Simulation summary

VO2(OH) (P212121); r2SCAN+rVV10; cell volume V: 213.8 Å³; number of atoms in the cell: 20